Formula	Space group	Method	Remark	Result
BaCdF4	R-3m, no. 166	PBE	-	unit-cell volume (hexagonal axes) 308.2 Å³; number of formula units Z 3
MoMnAl	I4mm, no. 107	r2SCAN	-	unit-cell volume (Z = 2) 86.70 Å³; volume per atom 14.45 Å³
Ag3TaTe4	Pm, no. 6	r2SCAN	-	unit-cell volume (Z = 1) 233.0 Å³
ZrTiMn4	F-43m	PBEsol	-	unit-cell volume (24 atoms) 313.5 Å³
TaMoO2(PO4)2	P4/n, no. 85	r2SCAN	-	unit-cell volume (Z = 2) 326.8 Å³
NbNi3	P6_3/mmc, no. 194	PBEsol	-	unit-cell volume 94.99 Å³; number of atoms in the cell 8
ThFeSi	I4_1md, no. 109	PBE	-	unit-cell volume 234.7 Å³; number of formula units Z 4
Sc2FeO3S	P-6m2	PET-OMat-S (machine-learned potential)	doubtful: it relaxed to a cell whose proportions differ from the given one's by over 8%	unit-cell volume 115.0 Å³; number of atoms in the cell 7
VRuNi2Si5	Imm2, no. 44	r2SCAN	-	unit-cell volume 247.5 Å³; number of atoms in the cell 18
ThOs2SiC	Cmcm	SCAN	-	unit-cell volume 313.8 Å³; number of atoms in the cell 20
Co2AlSi	Fm-3m	vdW-DF2	-	unit-cell volume 186.2 Å³; number of atoms in the cell 16; volume per atom 11.63 Å³
BGGSe (BaGa2GeSe6)	P1, no. 1	r²SCAN+rVV10	-	unit-cell volume 266.1 Å³; number of formula units Z 1; volume per atom 26.61 Å³